With r2SCAN meta-GGA, we obtain for BiHgO3 [R3, rhombohedral] a magnetic moment per formula unit of 0.00 μB.
Calculations on Zr(SCN)2S [C2/m] with r2SCAN+rVV10 yield a magnetic moment per formula unit of 0.00 μB.
Calculations on MnNiCu [I4mm] with HSE06 hybrid DFT (remark: another spin order may be lower) yield a magnetic moment per formula unit of 4.90 μB.
With r2SCANh, we obtain for Zn20Al19As18P3S20 [Cm, monoclinic] a magnetic moment per formula unit of 0.00 μB.
With r2SCAN+rVV10, we obtain for CoCl2 [P-3m1] a magnetic moment per formula unit of 0.00 μB.
Calculations on Pb2NiF6 [P-3m1] with rSCAN (remark: other calculations of this phase find no net moment) yield a magnetic moment per formula unit of 2.00 μB.
Calculations on K3CeNp3S8 [R-3m] with r2SCAN+rVV10 yield a magnetic moment per formula unit of 0.00 μB.
Calculations on VIr5Al4 [P4/mmm, tetragonal] with r2SCAN meta-GGA yield a magnetic moment per formula unit of 0.00 μB.
Calculations on Ca3Sb2Br6 [R-3m, rhombohedral] with vdW-DF3-opt2 yield a magnetic moment per formula unit of 0.00 μB.
With HSE06 hybrid DFT, we obtain for CuSiB6 [Cmce, orthorhombic] a magnetic moment per formula unit of 0.00 μB.
With WC, we obtain for MnFe2Si [Fm-3m, cubic] (remark: other calculations of this phase find no net moment) a magnetic moment per formula unit of 3.00 μB.
With DFT (PBE), we obtain for VFe2Be [Fm-3m, cubic] a magnetic moment per formula unit of 0.84 μB.
With HSE06 hybrid DFT, we obtain for Ba2Co3IrCu2 [Pm, monoclinic] (remark: another spin order may be lower) a magnetic moment per formula unit of 6.04 μB.
Calculations on TaVSSe3 [P3m1, trigonal] with BEEF-vdW (remark: another spin order may be lower) yield a magnetic moment per formula unit of 0.77 μB.
Calculations on SrPbGeS4 [Ama2] with DFT (PBEsol) yield a magnetic moment per formula unit of 0.00 μB.
With LAK, we obtain for Fe2Pt3Ni3 [P4mm, tetragonal] (remark: another spin order may be lower) a magnetic moment per formula unit of 10.28 μB.
Calculations on brannerite-type magnesium metavanadate [C2/m, monoclinic] with r2SCAN+rVV10 yield a magnetic moment per formula unit of 0.00 μB.
Calculations on VNbO4 [Pmma, orthorhombic] with r2SCAN meta-GGA (remark: another spin order may be lower) yield a magnetic moment per formula unit of 1.64 μB.
With DFT (PBE), we obtain for Sr2Sn [Fm-3m] a magnetic moment per formula unit of 0.00 μB.
Calculations on Cs4HgBiP [R3m] with DFT (PBE) yield a magnetic moment per formula unit of 0.00 μB.
Calculations on Li5NdCu2 [Cmmm, orthorhombic] with r2SCAN meta-GGA (remark: 4f moments left out) yield a magnetic moment per formula unit of 0.00 μB.
With r2SCAN meta-GGA, we obtain for AgNiPbO4 [Imma, orthorhombic] (remark: another spin order may be lower) a magnetic moment per formula unit of 1.00 μB.
With r2SCAN meta-GGA, we obtain for Fe8Be8AlSi7 [I4mm, tetragonal] a magnetic moment per formula unit of 0.00 μB.
Calculations on Na7La8NS14 [Cm, monoclinic] with r2SCAN meta-GGA yield a magnetic moment per formula unit of 0.00 μB.
Calculations on oxyvanite (trivanadium pentoxide) with DFT (PBEsol) yield a magnetic moment per formula unit of 4.95 μB.
Calculations on trimanganese tellurate (Mn3TeO6) [R-3, rhombohedral] with DFT (PBEsol) (remark: other calculations of this phase find no net moment) yield a magnetic moment per formula unit of 14.96 μB.
With PBE0, we obtain for braunite (Mn7SiO12) a magnetic moment per formula unit of 29.0 μB.
With HSE06 hybrid DFT, we obtain for Ni6Sc2O9 [P-31m, trigonal] a magnetic moment per formula unit of 0.00 μB.
With r2SCAN+rVV10, we obtain for Tl2PdBr5Cl [I4mm, tetragonal] a magnetic moment per formula unit of 0.00 μB.
With HSE06+D3, we obtain for In2SbP [P-4m2, tetragonal] a magnetic moment per formula unit of 0.00 μB.
Calculations on VPt2Al4 [R-3m] with DFT (PBEsol) (remark: not the ground state) yield a magnetic moment per formula unit of 0.00 μB.
Calculations on Gd5Ru2 [C2/c] with r2SCAN meta-GGA yield a magnetic moment per formula unit of 37.18 μB.